First-principles data

Calculations on Al2SnTe (space group I-42d) (calculated at 600 K) with r2SCAN+rVV10 yield a phonon frequency below which 50% of the heat is carried for a grain size of 100 nm of 56 cm^-1 and a phonon frequency below which 90% of the heat is carried for a grain size of 100 nm of 91 cm^-1.

Calculations on rhombohedral BaTiO3(11-20) grown on monoclinic BiScO3(010) with r2SCAN+rVV10 with HSE06 band edges yield a VBO (film − the substrate) of -0.46 eV.